Within DFT-r2SCAN, NaRbS (P-6m2, #187) (remark: doubtful) is found to have a harmonic average of the effective mass of holes over crystal directions of 0.959 m_0. Within r2SCAN+rVV10, K<sub>2</sub>PaSe<sub>6</sub>U<sub>2</sub> (C2/m, #12) is found to have an enthalpy of formation of -1.62 eV atom⁻¹. Within r2SCAN+U, BeCr<sub>2</sub>O<sub>4</sub> (Pnma, #62) (at T = 300 K) is found to have a wavenumber below which modes carry 50% of the heat in a polycrystal with 100 nm grains of 157 cm⁻¹ and a wavenumber below which modes carry 90% of the heat in a polycrystal with 100 nm grains of 288 cm⁻¹. Cu<sub>3</sub>Ti<sub>2</sub> (P4/nmm, #129) (shear strain of +3.38% between the [100] and [001] directions) was studied in DFT (LDA), where its magnetic moment equals 0.00 μB/atom. Within DFT-PBEsol, CrPt (P4/mmm, #123) is found to have a cell volume per atom of 13.4 Å3/atom. Ba<sub>2</sub>RhSn<sub>2</sub> (C2/m, #12) was studied in DFT-r2SCAN, where its enthalpy of formation equals -0.67 eV atom⁻¹. Within DFT-HSE06, the B<sub>3</sub>TaTi(001) surface (Cmcm, #63) (10.7 Å thick layer) (remark: doubtful: it includes the strain energy of another functional's geometry) is found to have a surface energy γ of 4.00 J/m². Within DFT-r2SCAN, Ba3Ag3Zn8 (Immm) is found to have a hyperbolic spectral bandwidth Δ(ħω) of 0.00 eV and an average interband ε₂ between 800 and 2500 nm of 31. Within r2SCAN+rVV10, a Ti<sub>2</sub>AlC (0001) (P6<sub>3</sub>/mmc)/HfO<sub>2</sub> (001) (P4<sub>2</sub>/nmc) stack (remark: this method failed a lab check: work of separation) is found to have a work of separation W<sub>sep</sub> of 3.37 J/m². Cl<sub>6</sub>InSr<sub>2</sub>Tl (R3, #146) was studied in evGW0@r2SCAN, where its computed energy band gap equals 6.16 eV. Interstitial lithium in α-O<sub>5</sub>V<sub>2</sub> was studied in DFT-HSE06 (remark: further charges may be stable), where its ZPL energy for hole capture by the 0 charge state equals 2.58 eV, its Franck-Condon shift d<sub>FC</sub> for capture of a hole by a center of charge 0 equals 0.83 eV, its mean phonon energy E<sub>ph</sub> for capture of a hole by the 0 charge state equals 90 meV, its lower bound to the Huang-Rhys S factor for hole capture at a centre in charge state 0 equals 9.2, its classical NMP hole-capture barrier (initial charge state 0) equals 0.93 eV and its PL peak position for radiative hole capture by the 0 charge state equals 1.75 eV. The (110) surface of Ti6Ga2C (Fm-3m) (ending in 4 Ti over Ti2Ga2C and, on the other side, ending in Ti2Ga2C over 4 Ti) was studied in DFT-r2SCAN, where its surface energy γ̄ (mean of top and bottom surfaces) equals 2.30 J/m² and its average of the principal surface stresses (mean of both faces, tension positive) equals 1.9 N/m. CSc<sub>8</sub>Se<sub>3</sub>Te<sub>3</sub> (R-3m, #166) was studied in DFT-r2SCAN, where its Te 5p PDOS per atom integrated over occupied states equals 4.7, its occupied Te 5p band center relative to the Fermi level equals -4.07 eV, its Se 4p PDOS per atom integrated over occupied states equals 4.7 and its occupied Se 4p band center relative to the Fermi level equals -5.18 eV. Within DFT-r2SCAN, CuNaO<sub>8</sub>S<sub>2</sub> (C2/m, #12) is found to have an EFG tensor eigenvalue V<sub>zz</sub> for Na of -0.98 ×10²¹ V/m², an electric field gradient asymmetry η at the sodium nucleus of 0.59, a Na quadrupolar coupling constant C<sub>Q</sub> (absolute value) of 2.46 MHz, a position of the highest-frequency peak in the sodium NQR spectrum of 1.30 MHz, an EFG tensor eigenvalue V<sub>zz</sub> for Cu of -1.27 ×10²¹ V/m² and an electric field gradient asymmetry η at the copper nucleus of 0.34. Ti3BBi (P63/mmc) was studied in DFT-r2SCAN, where its Bi 6p PDOS per atom integrated over occupied states equals 3.8 and its occupied Bi 6p band center relative to the Fermi level equals -3.99 eV. CsIn<sub>2</sub> (Imma, #74) was studied in r2SCAN+SOC (remark: doubtful: it includes the strain energy of another functional's geometry), where its enthalpy of formation equals -0.21 eV atom⁻¹.